crystal & space group & functional & result \\
\hline
MnThSe3 & Cmcm & DFT-r2SCAN & average phonon frequency of the Mn atoms 122 1/cm; average phonon frequency of the Th atoms 92 1/cm; average phonon frequency of the Se atoms 138 1/cm \\
half-Heusler TiRhSb & - & DFT-r2SCAN & average phonon frequency of the Ti atoms 228 1/cm; average phonon frequency of the Rh atoms 172 1/cm; average phonon frequency of the Sb atoms 156 1/cm \\
B1 lanthanum monoantimonide & - & r2SCAN+rVV10 & average phonon frequency of the La atoms 103 1/cm; average phonon frequency of the Sb atoms 106 1/cm \\
AgCrTeF2 & P4/mmm & DFT-r2SCAN & average phonon frequency of the Ag atoms 94 1/cm; average phonon frequency of the Cr atoms 246 1/cm; average phonon frequency of the Te atoms 100 1/cm; average phonon frequency of the F atoms 263 1/cm \\